Computed values

Ir3PtCo2 (P3m1, no. 156) was studied in HSE06 hybrid DFT (remark: doubtful: the cells may be in different spin or electronic states, so their differences needn't come from the stated change; another spin order may be lower), where its magnetic moment equals 4.68 μB per formula unit.
Within HSE06 hybrid DFT, KNaSO4 (Ama2) is found to have a magnetic moment per formula unit of 0.00 μB.
Co3NiSn2 (P-3, no. 147) was studied in r2SCAN meta-GGA (remark: the magnetic order is undecided), where its magnetic moment equals 5.43 μB/formula unit.
MgBe2Te3 (Cmc21) was studied in r2SCAN+rVV10, where its magnetic moment equals 0.00 μB/formula unit.
Ba3Fe2WO9 (P63mc, no. 186) was studied in r2SCAN+U, where its total spin moment per formula unit equals 0.00 μB.
Within rev-vdW-DF2, NaMgAs (R-3m, no. 166) is found to have a total magnetic moment of 0.00 μB per formula unit.
TiW5Re4 (R-3m, no. 166) was studied in r2SCAN meta-GGA, where its magnetic moment equals 0.00 μB per formula unit.
Within r2SCAN meta-GGA, NiOs3Si4 (R3, no. 146) is found to have a total magnetic moment per formula unit of 0.00 μB.